Calculated properties

HSE06 predicts that FeGe2SbO8 (Pm) has a redshift of the HSE06 gap Eg upon FM alignment of the moments of 0.72 eV and an Eg (HSE06, FM) of 2.16 eV.
HSE06 gives Cl4 Li2 Mn1 (C2/m) a redshift of the HSE06 gap Eg upon FM alignment of the moments of 0.60 eV and an Eg (HSE06, FM) of 4.94 eV.
HSE06 gives ZnFe2F8 (C2/m) a redshift of the HSE06 gap Eg upon FM alignment of the moments of 0.51 eV and an Eg (HSE06, FM) of 3.95 eV.
HSE06 gives spinel Ni2GeO4 a redshift of the HSE06 gap Eg upon FM alignment of the moments of 0.16 eV and an Eg (HSE06, FM) of 3.75 eV.